First-principles data

crystal	space group	case	functional	remark	result
InMgGe	P-62m	-	DFT (r2SCAN)	-	single-crystal elastic constant C11 82.1 GPa; single-crystal elastic constant C12 52.1 GPa; single-crystal elastic constant C13 34.5 GPa; single-crystal elastic constant C33 86.9 GPa; single-crystal elastic constant C44 18.1 GPa
Ga₄Au₄ZrHfBa₂	Imm2	-	DFT (r2SCAN)	-	average volume per atom 22.9 Å³/atom
BiTbTl₂S₄	P2/m	-	r2SCAN+rVV10 shifted to the HSE06 gap	-	long-wavelength refractive index 3.04; optical dielectric constant 9.26; 589 nm refractive index 3.59; birefringence in the long-wavelength limit 0.080; birefringence at a wavelength of 589 nm 0.216; direct absorption onset at α = 1 μm⁻¹ 1.94 eV
BaMgCuGa	R3m	-	DFT (r2SCAN)	-	electron occupation of the 5p subshell per barium atom 6.0; DOS-weighted average of E − E_F over occupied Ba 5p states -14.25 eV; electron occupation of the 3d subshell per copper atom 9.8; DOS-weighted average of E − E_F over occupied Cu 3d states -3.12 eV; electron occupation of the 4s subshell per gallium atom 1.6; DOS-weighted average of E − E_F over occupied Ga 4s states -6.21 eV
Ca₂RaAs₂	P-3m1	-	r2SCAN+rVV10 shifted to the HSE06 gap	-	long-wavelength refractive index 2.54; optical dielectric constant 6.45; 589 nm refractive index 2.97; birefringence in the long-wavelength limit 0.056; birefringence at a wavelength of 589 nm 0.035; direct absorption onset at α = 1 μm⁻¹ 2.19 eV
AgZnSO4F	C2/c	-	hybrid DFT (HSE06)	-	calculated band gap 4.53 eV
Bi24V2O41	P222	Co on Bi's site	the study of a defect (r2SCAN, along one configuration coordinate)	-	defect luminescence FWHM at 300 K 0.69 eV; total Huang-Rhys (HR) factor of the defect centre 40.4
chalcopyrite MgGeAs₂	-	wavelength: 670, thickness: 2500, diameter: 30, bias: 5, gap: HSE06, bands: semilocal, hole mobility: 130	AMSET (on r2SCAN's bands)	with an input set by hand	electron drift mobility in the photodiode 2227.1 cm²/(V s)
Sn₄Co₆B	P6₃/mmc	119Sn Mössbauer parameters	DFT (r2SCAN)	-	average isomer shift relative to CaSnO₃ or SnO₂ 1.62 mm/s
Sr₆SeS₅	C2/m	Se-on-S antisite, site 4g at 0 0.33 0, in the growth that favours it most	r2SCAN+rVV10 with HSE06 band edges	-	defect formation enthalpy with the Fermi energy at midgap 0.03 eV
Mn(H2SO4)2(HSO4)2	P21/c	-	r2SCAN+U+rVV10	-	single-crystal elastic constant C44 12.3 GPa; single-crystal elastic constant C55 16.0 GPa; single-crystal elastic constant C66 24.8 GPa; single-crystal elastic constant C15 -3.2 GPa; single-crystal elastic constant C25 -2.8 GPa; single-crystal elastic constant C35 3.5 GPa
Sn₂AsS	R-3m	-2.4% uniaxial strain along [11-20]	DFT (r2SCAN)	without LO-TO splitting	highest-frequency Γ mode without LO–TO splitting 164 cm-1